Simulation summary

| Compound | Symmetry | Theory | Remark | Result |
|---|---|---|---|---|
| IrNiFe4Si2 | P-4m2 | r2SCAN meta-GGA | - | unit cell volume 93.52 Å³; number of atoms in the cell 8 |
| SnLa2CaO6 | R-3 | r2SCAN meta-GGA | - | unit cell volume (hexagonal axes) 434.4 Å³; number of atoms in the cell 30 |
| Ga12FeSc4 | Im-3m | r2SCAN meta-GGA | - | unit cell volume (Z = 2) 568.1 Å³ |
| ZnCe2As4 | P-4m2 | r²SCAN+rVV10 | - | unit cell volume 157.4 Å³; number of atoms in the cell 7; volume per atom 22.48 Å³ |
| Sn2BO3Br | P-3c1 | DFT (PBE) | - | unit cell volume (14 atoms) 284.1 Å³ |
| MoZrC2 | R-3m | DFT (PBE) | - | unit cell volume (hexagonal axes) 138.0 Å³; number of formula units Z 3 |
| wurtzite indium phosphide | P63mc | DFT (PBE) | - | unit cell volume (4 atoms) 105.8 Å³ |
| CeI2Br | P21/m | r²SCAN+U | - | unit cell volume (Z = 2) 297.0 Å³ |
| hafnium diselenide | I-42d | DFT-LDA | - | unit cell volume 349.2 Å³; number of formula units Z 4; volume per atom 29.10 Å³ |
| GaInMg2 | P4/mmm | rVV10 | - | unit cell volume 87.34 Å³; number of formula units Z 1 |
| ScZr2Po6 | P-31m | r²SCAN+rVV10 | - | unit cell volume 297.5 Å³; number of formula units Z 1; volume per atom 33.06 Å³ |
| Al2CaSe2S2 | Fddd | HSE06 hybrid DFT | - | unit cell volume (224 atoms) 5273 Å³; volume per atom 23.54 Å³ |
| SnPb5S6 | P2/m | DFT (PBEsol) | - | unit cell volume 303.1 Å³; number of formula units Z 1 |
| VZr2Ge2 | P4/mbm | r2SCAN meta-GGA | - | unit cell volume 179.4 Å³; number of formula units Z 2 |
| Co2FeSb | I4/mmm | DFT (PBEsol) | - | unit cell volume 101.1 Å³; number of atoms in the cell 8 |
| RuWO4 | Cmmm | DFT (PBEsol) | - | unit cell volume 128.3 Å³; number of formula units Z 2 |
| GeSnO4 | P321 | rigid-ion Morse (force field) | - | unit cell volume 277.6 Å³; number of formula units Z 2 |
| AgMnF6 | P-1 | DFT (PBE) | - | unit cell volume (Z = 1) 112.4 Å³; volume per atom 14.05 Å³ |
| Ni2WMoTi4 | P4/mmm | HSE06 hybrid DFT | - | unit cell volume 117.0 Å³; number of formula units Z 1 |
| thallium(I) nitrate | R3m | r2SCAN meta-GGA | doubtful: it relaxed to a cell whose proportions differ from the given one's by over 8% | unit cell volume (hexagonal axes) 247.4 Å³; number of atoms in the cell 15; volume per atom 16.49 Å³ |
| ordered In0.75Ga0.25N | P-43m | PET-OMat-S+D3(BJ) (machine-learned potential) | - | unit cell volume (8 atoms) 116.8 Å³ |
| LaPO4 | I41/amd | PET-OMAD-S (machine-learned potential) | - | unit cell volume (24 atoms) 333.4 Å³ |
| CuNb6AsP | P-6 | DFT (PBEsol) | - | unit cell volume 145.0 Å³; number of atoms in the cell 9; volume per atom 16.11 Å³ |
| GaCsSbBr7 | P21/m | r²SCAN+rVV10 | - | unit cell volume (Z = 2) 698.2 Å³; volume per atom 34.91 Å³ |
| W4V2Ta3 | P-3m1 | r2SCAN meta-GGA | - | unit cell volume 143.5 Å³; number of formula units Z 1 |
| VZrHf2N4 | Pmm2 | TM | - | unit cell volume (8 atoms) 87.68 Å³ |
| Pb2MgB2O6 | C2/c | r2SCAN meta-GGA | - | unit cell volume (44 atoms) 525.8 Å³ |
| ZrCoBe | Pnma | r2SCAN meta-GGA | - | unit cell volume 161.8 Å³; number of atoms in the cell 12 |
| Ga2In2ScN5 | Imm2 | PET-OMAD-S (machine-learned potential) | - | unit cell volume 270.2 Å³; number of formula units Z 2; volume per atom 13.51 Å³ |
| Hg5Ti3Zr | I4mm | DFT (PBEsol) | - | unit cell volume 338.6 Å³; number of atoms in the cell 18 |
| AgRbF5 | P21 | r2SCAN meta-GGA | - | unit cell volume (14 atoms) 226.2 Å³; volume per atom 16.16 Å³ |
| Ag5ZrSc4 | P4/mmm | r2SCAN meta-GGA | - | unit cell volume (10 atoms) 199.5 Å³ |